Formula  Space group  Method  Remark  Result
Al2AgPtRu2  P4mm  DFT-PBE  another spin order may be lower  net moment m per formula unit 1.65 μ_B
Y$_3$ZrO  Pm-3m  DFT-r2SCAN  -  magnetic moment per formula unit 0.00 μB
CoSc2SnO6  R3  r2SCAN+U  -  total magnetic moment per formula unit 0.00 μB
InMo$_4$O$_6$  P4/mbm  r2SCAN+U  -  total spin moment 0.00 μB/formula unit